Computed values

compound & space group & case & functional & remark & result \\
\hline
CeLi2O6Te & R-3, no. 148 & - & r2SCAN & - & hole eff. mass (ab plane) 3.3 m_0; hole effective mass along c 1.4 m_0 \\
Y2Cu2O2TeSe & P4mm & - & r2SCAN & signs depend on the cell's orientation & Pockels tensor component r33 (electronic part) 0.33 pm/V; Pockels tensor component r51 (electronic part) -0.09 pm/V; Pockels tensor component r13 (electronic part) -0.07 pm/V \\
La2O4SiTe & Pbcm, no. 57 & evaluated at temperature T = 600 K & r2SCAN & - & cubic force at classical thermal amplitudes (% of harmonic) 21; 4ph percentage of the scattering rate of heat-carrying modes 14; percentage contribution of tunneling to thermal conductivity 23 \\
NaTi2(AsO4)3 & R-3c & - & r2SCAN & - & hole eff. mass (ab plane) 1.6 m_0; hole effective mass along c 6.3 m_0 \\
ZnHg4Se2Te3 & I-4m2 & +1% biaxial strain in the (001) plane & PBEsol & - & mean atomic volume 31.2 Å^3/atom \\
F2INaO2 & Cmcm, no. 63 & - & r2SCAN & - & Fröhlich coupling constant α for electrons 7.30; α_h 9.36; effective longitudinal optical phonon frequency 43 meV \\
CaNbSbO6 & P-31c & at 600 K & r2SCAN & - & frequency below which phonons contribute 50% of κ_L 63 cm^-1; frequency below which phonons contribute 90% of κ_L 200 cm^-1 \\
Br4GeMg & C2/m, no. 12 & - & r2SCAN+rVV10 & - & electric field gradient V_zz at Mg 0.155 ×10²¹ V/m²; quadrupole asymmetry parameter for magnesium 0.16; abs(C_Q) for Mg 0.744 MHz; highest Mg NQR frequency 0.222 MHz; electric field gradient V_zz at Ge 0.86 ×10²¹ V/m²; quadrupole asymmetry parameter for germanium 0.08 \\
LaY4 & R-3m, no. 166 & - & r2SCAN & - & d ln μ/d ln V of the magnetic moment μ 0.66; bulk modulus (K) 35.7 GPa \\
MgS10Ti5 & P-1, no. 2 & - & r2SCAN & - & DOS(E_F) 0.46 per eV per atom \\
BaLaZn4 & Imm2, no. 44 & - & r2SCAN & - & mean net atomic charge of Ba from Bader analysis 1.09 e; mean net atomic charge of La from Bader analysis 1.34 e; mean net atomic charge of Zn from Bader analysis -0.61 e \\
AlInO4Zn & Imma, no. 74 & - & SCAN0 & - & calculated band-gap energy 4.92 eV \\